First-principles data

## Cu2Al2Te3S [C2], interstitial H, in the growth that favours it most
r²SCAN+rVV10 with HSE06 band edges results
formation energy with the Fermi level at midgap: 1.27 eV

## ZnTe [F-43m], Ti on Zn's site, in the growth that favours it most
r²SCAN+rVV10 with HSE06 band edges results
formation energy with the Fermi level at midgap: 1.10 eV

## β-AlAgO$_2$, interstitial Ag, in equilibrium with the host's decomposition products
r²SCAN with HSE06 band edges results
formation energy with the Fermi level at midgap: 1.67 eV